Crystal	Space group	Functional	Remark	Magnetic moment [μB per formula unit]
TlCrOF3	P21	DFT (r2SCAN)	another spin order may be lower	2.00